Simulation summary

Formula, Symmetry, Case, Functional, Remark, Result, experiment
A15 Mo₃Al, -, -, MACE-MPA-0 (machine-learned potential), -, energy of formation -0.24 eV per atom, -
CuSnO2, P4mm, "sheet, 1 layer", PBE+D3(BJ), -, cleavage energy 0.36 J/m², -
CuSiB₆S₂, P-1, -, HSE, -, computed least direct gap 1.80 eV, -
rock-salt ZrC, Fm-3m, at a pressure of 4 GPa, GGA-PBE, without LO-TO splitting, top optical phonon 434 cm⁻¹, "ZrC (Fm-3m) at ambient pressure: zone-centre TO phonon 13 THz (zone-centre optical mode, TO and LO not distinguished)"
TiNb4MoSn2, P-4m2, -, GGA-PBEsol, -, logarithmic mean energy of the phonons that couple 14.6 meV; London penetration depth without defects 111 nm; coherence length without defects 4 nm; spread of the superconducting gap over the Fermi surface 41 %; product of λ and the phonons' mean square energy 481 meV², -
Os-V-Ga compound Os₂VGa, Fm-3m, -, r²SCAN, -, bulk modulus 295 GPa, -
CuPt-type In₀.₅Ga₀.₅P, -, -, r²SCAN, -, net moment 0.00 μB per atom, -
copper cobalt oxide (Cu₂CoO₃), Pmmn, -, r2SCAN+U, -, density 6.39 g/cm³; energy above competing phases 39 meV/atom, -
zirconium iron antimonide (Zr₅FeSb₃), P6₃/mcm, -, r²SCAN, -, density 7.76 g/cm³; cohesive energy 5.22 eV/atom; states at Fermi level 0.56 per eV per atom, -
lithium bismuth nitride (Li₃BiN₂), P-3m1, -, r²SCAN, -, density 6.63 g/cm³; energy above competing phases 414 meV/atom; cohesive energy 2.78 eV/atom, -
Pt-Cd-Sn compound PtCdSn, Pnma, -, r²SCAN, -, energy of formation -0.38 eV per atom, -
Pb₃STe₂(10-10) slab, P-3m1, 7.8 Å thick layer, GGA-PBEsol, -, surface electron affinity 4.14 eV, -